* Ru4Co3 (R-3m, rhombohedral): LDA net moment 0.70 μB/formula unit
* Mn2CoO3 (P-3m1, trigonal): RPBE magnetic moment per formula unit 0.00 μB
* Ni4Be3Ga (Im-3m, cubic): GGA-PBEsol total magnetic moment 0.00 μB per formula unit
* LiZnCl3 (Cmc21): HSE06+D3 total magnetic moment 0.00 μB per formula unit
* Y4Co3Cu (Pmm2, orthorhombic): GGA-PBEsol (remark: the magnetic order is undecided) magnetic moment 0.00 μB/formula unit
* KPt2In (I-42d, tetragonal): r²SCAN total magnetic moment per formula unit 0.00 μB
* ahrensite (Fe2SiO4): AM05 (remark: other calculations of this phase find no net moment) net moment per formula unit 8.00 μB
* Mn2Ag3 (I4/mmm): BEEF-vdW (remark: not the ground state) total spin moment 8.25 μB per formula unit
* NiW2O7 (P2/c, monoclinic): r2SCAN+U+rVV10 magnetic moment per formula unit 0.00 μB
* CaLa2CrO6 (R-3, rhombohedral): revPBE (remark: another spin order may be lower) net magnetic moment 2.0 μB per formula unit
* La2Rh4FeBi3 (P-4m2, tetragonal): r2SCAN+SOC (remark: not the ground state) magnetic moment 2.84 μB/formula unit
* V6IrSb (Pm-3, cubic): r²SCAN total spin moment per formula unit 0.00 μB